r²SCAN gives PdCrO4 in I41md an E above hull of 33 meV atom⁻¹, an E_coh of 4.46 eV per atom, an electronic DOS g(EF) of 0.20 per eV per atom, a band-structure Sommerfeld coefficient γ_band of 2.88 mJ/(mol K²) and a crystal density of 6.16 g/cc.